Computed values

| crystal | space group | system | theory | result |
|---|---|---|---|---|
| Cr1 O6 Os1 Sr2 | R-3, no. 148 | - | HSE06 hybrid DFT | calculated smallest direct band-gap energy Eg,dir 2.93 eV |
| V2O5 | C2/m | electrons | r2SCAN+SOC | Seebeck coefficient at 600 K and a carrier concentration of 1e+18 cm⁻³ -726 μV/K; Seebeck coefficient at 600 K and a carrier concentration of 1e+19 cm⁻³ -527 μV/K; Seebeck coefficient at 600 K and a carrier concentration of 1e+20 cm⁻³ -331 μV/K; Seebeck coefficient at 600 K and a carrier concentration of 1e+21 cm⁻³ -148 μV/K |
| K2Se2O5 | P1 | - | r2SCAN meta-GGA | calculated energy gap 3.91 eV |
| As4 Hg1 Mg1 Si2 | I-4, no. 82 | - | DFT (PBEsol) | electron band mass 0.07 m_0 |
| TlGeI3 | R-3 | - | PET-OMat-S (machine-learned potential) | formation energy per atom -0.58 eV/atom |
| Ca2 Si1 Zn1 | P21/m, no. 11 | - | r2SCAN meta-GGA | abs. cross section per particle volume (small sphere in water, 400–700 nm) 21 μm²/μm³; abs. cross section per particle volume (small sphere in water, 700–1350 nm) 3.5 μm²/μm³ |
| Ba1 Pd2 S3 | P41212, no. 92 | - | r2SCAN meta-GGA | electron band mass 0.86 m_0 |
| B3 magnesium sulfide | - | - | HSE06+D3 | calculated energy gap 4.73 eV |
| Na3 O4 Tc1 | P2/c, no. 13 | - | r2SCAN meta-GGA | mean Bader effective charge QB of Na 0.87 e; mean Bader effective charge QB of Tc 2.27 e; mean Bader effective charge QB of O -1.22 e |
| Ba1 Ca2 In2 Sr1 | P-3m1, no. 164 | - | r2SCAN meta-GGA | ε2 at 0.5 eV excluding the intraband (Drude) term 51; ε2 at 0.75 eV excluding the intraband (Drude) term 25; ε2 at 1 eV excluding the intraband (Drude) term 19; ε2 at 1.25 eV excluding the intraband (Drude) term 16; ε2 at 1.5 eV excluding the intraband (Drude) term 17; ε2 at 2 eV excluding the intraband (Drude) term 14 |
| Br4 Cd1 Rb2 | P21/m, no. 11 | - | r2SCAN+rVV10 | splitting of the top two valence bands 0.00 eV |
| Ca1 Cu1 Sc1 Te3 | Pnma, no. 62 | - | r2SCAN+rVV10 | nearest-neighbour Cu–Te distance 2.65 Å; nearest-neighbour Sc–Te distance 2.87 Å; nearest-neighbour Ca–Te distance 3.16 Å |